{"compound": "thiogallate-type cadmium aluminum selenide", "method": "r²SCAN+rVV10", "electrons per atom (filled shells, Cd 4d)": 10, "band centre from the valence band top (filled shells, Cd 4d) [eV]": -7.58, "electrons per atom (filled shells, Al 3p)": 1.7, "electrons per atom (filled shells, Se 4p)": 4.7, "band centre from the valence band top (filled shells, Se 4p) [eV]": -1.87}
{"compound": "Mo5 Sb1 Ta6", "space_group": "Immm, no. 71", "method": "r²SCAN", "electrons per atom (filled shells, Ta 5d)": 3.9, "band centre from the Fermi level (filled shells, Ta 5d) [eV]": -2.31, "electrons per atom (filled shells, Mo 4d)": 5.3, "band centre from the Fermi level (filled shells, Mo 4d) [eV]": -2.15, "electrons per atom (filled shells, Sb 5s)": 1.4, "band centre from the Fermi level (filled shells, Sb 5s) [eV]": -11.10}
{"compound": "Zr6WGa2", "space_group": "P-62m", "method": "r²SCAN", "electrons per atom (filled shells, Ga 4p)": 2.5, "band centre from the Fermi level (filled shells, Ga 4p) [eV]": -1.86}
{"compound": "Ge1 N4 Sr4", "space_group": "C2/c, no. 15", "method": "r²SCAN", "electrons per atom (filled shells, Ge 4s)": 1.0, "band centre from the valence band top (filled shells, Ge 4s) [eV]": -9.25, "electrons per atom (filled shells, Ge 4p)": 1.2, "band centre from the valence band top (filled shells, Ge 4p) [eV]": -2.93, "electrons per atom (filled shells, N 2p)": 4.6, "band centre from the valence band top (filled shells, N 2p) [eV]": -1.34}